Calculated properties

diffusion Monte Carlo on cohesion (with LDA's fixed nodes) run on YSb3Se6 (P21/m) finished: cohesive energy by diffusion Monte Carlo = 3.383 eV per atom